r2SCAN run on ScFeZn₄ [F-43m] finished: R at λ = 450 nm = 54 %, R at λ = 550 nm = 54 %, R at λ = 633 nm = 58 %, R at λ = 650 nm = 59 %
r2SCAN run on Mg₃RhPd [Cmcm] finished: R at λ = 450 nm = 51 %, R at λ = 550 nm = 57 %, R at λ = 633 nm = 61 %, R at λ = 650 nm = 61 %
r2SCAN run on LaAl₂Ge₂ [P-3m1] finished: R at λ = 450 nm = 50 %, R at λ = 550 nm = 45 %, R at λ = 633 nm = 43 %, R at λ = 650 nm = 43 %
r2SCAN run on SrMg₃In₄ [P4/mmm] finished: R at λ = 450 nm = 72 %, R at λ = 550 nm = 73 %, R at λ = 633 nm = 80 %, R at λ = 650 nm = 81 %
r2SCAN run on Pd₅Cu₄Au₄ [I4/m] finished: R at λ = 450 nm = 55 %, R at λ = 550 nm = 61 %, R at λ = 633 nm = 64 %, R at λ = 650 nm = 65 %
r2SCAN run on ZrRhAu2 [I4/mmm] finished: R at λ = 450 nm = 56 %, R at λ = 550 nm = 54 %, R at λ = 633 nm = 53 %, R at λ = 650 nm = 53 %
r2SCAN run on Ni₂Zn₂Al [Imma] finished: R at λ = 450 nm = 38 %, R at λ = 550 nm = 48 %, R at λ = 633 nm = 56 %, R at λ = 650 nm = 58 %
r2SCAN run on Ba₂AuZn₇ [P-4m2] finished: R at λ = 450 nm = 64 %, R at λ = 550 nm = 68 %, R at λ = 633 nm = 69 %, R at λ = 650 nm = 69 %
r2SCAN run on CaPd₂As₂ [P4/mmm] finished: R at λ = 450 nm = 32 %, R at λ = 550 nm = 45 %, R at λ = 633 nm = 46 %, R at λ = 650 nm = 46 %
r2SCAN run on LaCoRuSi₂ [I-4m2] finished: R at λ = 450 nm = 44 %, R at λ = 550 nm = 41 %, R at λ = 633 nm = 47 %, R at λ = 650 nm = 47 %
r2SCAN run on Y₆Mg₂₃Si [Fm-3m] finished: R at λ = 450 nm = 72 %, R at λ = 550 nm = 67 %, R at λ = 633 nm = 65 %, R at λ = 650 nm = 64 %
r2SCAN run on BaPdIn [P2₁3] finished: R at λ = 450 nm = 44 %, R at λ = 550 nm = 53 %, R at λ = 633 nm = 56 %, R at λ = 650 nm = 54 %
r2SCAN run on EuCdPb [P6₃mc] finished: R at λ = 450 nm = 60 %, R at λ = 550 nm = 64 %, R at λ = 633 nm = 59 %, R at λ = 650 nm = 58 %
r2SCAN run on Hf₂ZrPt₂ [P4/mbm] finished: R at λ = 450 nm = 54 %, R at λ = 550 nm = 57 %, R at λ = 633 nm = 60 %, R at λ = 650 nm = 61 %
r2SCAN run on Ti3IrN [Pm-3m] finished: R at λ = 450 nm = 46 %, R at λ = 550 nm = 50 %, R at λ = 633 nm = 50 %, R at λ = 650 nm = 50 %
r²SCAN+rVV10 run on CaBi₂Cu₂O₄Te₂ [I4/mmm] finished: R at λ = 450 nm = 19 %, R at λ = 550 nm = 11 %, R at λ = 633 nm = 9 %, R at λ = 650 nm = 10 %